rhombohedral alite (C3S), Gd$_\text{Ca}$, site 9b at 0.15 0.85 0 / r2SCAN with HSE06 band edges (remark: further charges may be stable; The perfect crystal gains by a distortion that a defect or a carrier set off in another calculation, so it is probably unstable at 0 K, and these numbers are for the undistorted form) / number of unpaired spins in the +1 charge state (4f electrons not counted): 0.00 / number of unpaired spins in the 0 charge state (4f electrons not counted): 1